DFT results

FeCo2Ni2 [I4/mmm] was studied in MACE-MPA-0 (machine-learned potential), where its volume of the unit cell equals 111.1 Å³ and its number of formula units Z equals 2.

orthorhombic chromium diantimonide [Pnnm, no. 58] was studied in vdW-DF-C09 (remark: not the ground state), where its conventional cell volume equals 131.4 Å³, its number of atoms in the cell equals 6 and its volume per atom equals 21.90 Å³.

Within PET-OMat-S (machine-learned potential), tetragonal Fe2PtPd intermetallic [I4/mmm, no. 139] is found to have a unit cell volume of 111.1 Å³ and a number of formula units Z of 2.

Within r²SCAN, hexagonal YHfPt4Ga2 intermetallic [P-6m2, no. 187] is found to have a conventional cell volume of 143.0 Å³, a number of formula units Z of 1 and a volume per atom of 17.87 Å³.

trigonal K6 O2 Se1 [P-31m, no. 162] was studied in HSE06, where its volume of the unit cell equals 290.8 Å³, its number of atoms in the cell equals 9 and its volume per atom equals 32.31 Å³.

monoclinic Hf3Zr2Ni2 intermetallic [C2/m, no. 12] was studied in r²SCAN, where its unit-cell volume equals 268.5 Å³, its number of atoms in the cell equals 14 and its volume per atom equals 19.18 Å³.

Within r²SCAN, cubic MgRh2 intermetallic [Fd-3m, no. 227] is found to have a unit cell volume (24 atoms) of 379.3 Å³.

hexagonal Mg2MnNi3 intermetallic [P6_3/mmc, no. 194] was studied in r²SCAN, where its unit cell volume equals 162.0 Å³, its number of atoms in the cell equals 12 and its volume per atom equals 13.50 Å³.

rhombohedral FrAmS2 (francium americium sulfide) [R-3m, no. 166] was studied in r²SCAN+rVV10, where its cell volume V (hexagonal axes, Z = 3) equals 370.3 Å³.

rhombohedral AgLiTa2O6 (silver lithium tantalum oxide) [R3, no. 146] was studied in MACE-MPA-0 (machine-learned potential), where its unit cell volume (hexagonal axes) equals 357.4 Å³ and its number of formula units Z equals 3.

triclinic Bi2Cr5O18 (bismuth chromium oxide) [P1, no. 1] was studied in r²SCAN+rVV10, where its conventional cell volume equals 373.0 Å³ and its number of formula units Z equals 1.

orthorhombic O11 Ta2 Te2 [Pnma, no. 62] was studied in r²SCAN, where its unit cell volume equals 710.4 Å³ and its number of atoms in the cell equals 60.

orthorhombic ordered W3Ge0.5Si0.5 [Pmma, no. 51] was studied in r²SCAN, where its unit-cell volume (16 atoms) equals 243.8 Å³.

LiAuS2 [Pnnm] was studied in LDA, where its unit cell volume (8 atoms) equals 144.0 Å³.

InAlO3 [Cm] was studied in SevenNet-0 (machine-learned potential), where its unit cell volume (20 atoms) equals 236.7 Å³.

Within PBEsol, tetragonal MnCoGa intermetallic [I4mm, no. 107] is found to have a unit cell volume (6 atoms) of 72.55 Å³.

Within PBEsol, trigonal SrMoF6 (strontium molybdenum fluoride) [P312, no. 149] is found to have a volume of the conventional unit cell (8 atoms) of 135.0 Å³ and a volume per atom of 16.88 Å³.

Within SevenNet-l3i5 (machine-learned potential), orthorhombic V3WCo2Ge3 (vanadium tungsten cobalt germanide) [Amm2, no. 38] (remark: doubtful: it relaxed to a cell whose proportions differ from the given one's by over 8%) is found to have a unit-cell volume of 246.9 Å³, a number of formula units Z of 2 and a volume per atom of 13.72 Å³.

Within r²SCAN+rVV10, trigonal ordered Mg1.5Hg0.5Ag [P-3m1, no. 164] is found to have a volume of the unit cell (6 atoms) of 110.9 Å³.

Within r²SCAN, monoclinic Ir2PbSn3Ge2 (iridium lead tin germanide) [P2_1, no. 4] is found to have a unit cell volume (16 atoms) of 345.3 Å³.

Within r²SCAN-L, orthorhombic Ag3Bi intermetallic [Pmmn, no. 59] is found to have a volume of the conventional unit cell (Z = 2) of 168.7 Å³ and a volume per atom of 21.09 Å³.

tetragonal NbAu4 intermetallic [I4/m, no. 87] was studied in r²SCAN, where its unit cell volume (10 atoms) equals 174.0 Å³.

Within PBE, aluminium arsenide is found to have a conventional cell volume (Z = 4) of 188.9 Å³ and a volume per atom of 23.61 Å³.

Within PBE, monoclinic Ge1 La2 O7 Si1 [Cm, no. 8] is found to have a unit-cell volume of 343.7 Å³, a number of atoms in the cell of 22 and a volume per atom of 15.62 Å³.

LiF [P63/mmc] was studied in r²SCAN, where its unit cell volume equals 65.04 Å³, its number of formula units Z equals 4 and its volume per atom equals 8.130 Å³.

Within r²SCAN+rVV10, rhombohedral ditin trioxide [R-3, no. 148] is found to have a volume of the conventional unit cell (hexagonal axes) of 503.7 Å³, a number of atoms in the cell of 30 and a volume per atom of 16.79 Å³.

tetragonal Ti2MoBe intermetallic [P4/mmm, no. 123] was studied in r²SCAN, where its cell volume equals 57.80 Å³ and its number of formula units Z equals 1.

Nb5MoC3B3 [P3m1] was studied in r²SCAN, where its cell volume V equals 138.8 Å³ and its number of formula units Z equals 1.

Within LDA, monoclinic C3 O8 W1 [C2, no. 5] is found to have a cell volume (Z = 2) of 213.2 Å³.

Within r²SCAN, TbZnSn [P63/mmc] is found to have a cell volume V (12 atoms) of 277.3 Å³.

Within r²SCAN+rVV10, orthorhombic Ga2 Ge1 O5 [Pnnm, no. 58] is found to have a unit cell volume of 389.8 Å³ and a number of atoms in the cell of 32.

Within PBE, orthorhombic CuInF4 (copper indium fluoride) [Cmmm, no. 65] is found to have a cell volume V (12 atoms) of 176.0 Å³.